Calculations on IrPtNi2Al4 (R-3m) with PET-OMat-S (machine-learned potential) yield a cell volume (hexagonal axes, 24 atoms) of 318.8 Å³.
With r2SCAN+rVV10, we obtain for orthorhombic KSCN a cell volume of 322.9 Å³, a number of formula units Z of 4 and a volume per atom of 20.18 Å³.
Calculations on wurtzite AlN with BLYP yield a cell volume (4 atoms) of 43.82 Å³.
Calculations on nickeline (NiAs) (P63/mmc) with PBEsol yield a cell volume of 55.54 Å³ and a number of atoms in the cell of 4.
With LDA, we obtain for Ba2TiSnO6 (P4/mmm) a cell volume of 130.4 Å³ and a number of atoms in the cell of 10.
Calculations on Mg<sub>4</sub>SiGe (P4/mmm) with LDA yield a cell volume of 124.2 Å³ and a number of atoms in the cell of 6.
Calculations on CsCu4Se3 (P4/mmm) with revPBE yield a cell volume (Z = 1) of 181.6 Å³.
Calculations on TiGe (titanium germanide) (P-6m2) with PET-OMat-S (machine-learned potential) yield a cell volume (8 atoms) of 172.2 Å³ and a volume per atom of 21.53 Å³.
With SevenNet-0+D3(BJ) (machine-learned potential), we obtain for Sr<sub>2</sub>CaNBi (P4/mmm) a cell volume (5 atoms) of 131.8 Å³ and a volume per atom of 26.36 Å³.
Calculations on WMo<sub>2</sub>S<sub>3</sub>Se<sub>3</sub> (Cm) with PBE+D3(BJ) yield a cell volume of 333.8 Å³ and a number of formula units Z of 2.
Calculations on NaInO<sub>2</sub> (sodium indium oxide) (R3m) with optB86b-vdW yield a cell volume (hexagonal axes, 12 atoms) of 154.4 Å³.
Calculations on Pb<sub>3</sub>Ge<sub>2</sub>Si (P3m1) with PBEsol yield a cell volume of 185.8 Å³ and a number of formula units Z of 1.
With HSE06, we obtain for Sr<sub>6</sub>HfO<sub>8</sub> (strontium hafnium oxide) (Fm-3m) a cell volume (60 atoms) of 1037 Å³ and a volume per atom of 17.29 Å³.
Calculations on NbAg (P4/nmm) with r2SCAN yield a cell volume (4 atoms) of 71.64 Å³ and a volume per atom of 17.91 Å³.
With PBEsol, we obtain for NiPt<sub>6</sub>Si (nickel platinum silicide) (P4/mmm) a cell volume (Z = 1) of 113.3 Å³.
With r2SCAN, we obtain for InAlO<sub>2</sub> (indium aluminum oxide) (P6<sub>3</sub>/mmc) a cell volume of 93.75 Å³ and a number of formula units Z of 2.